Simulation summary

We ran r²SCAN+D4 on H₃LuO₃ in Pm and found that its formation energy is -2.05 eV/atom. We ran r²SCAN on Br₇Cs₃Sn₂ in I4/mmm and found that its formation energy is -1.47 eV/atom.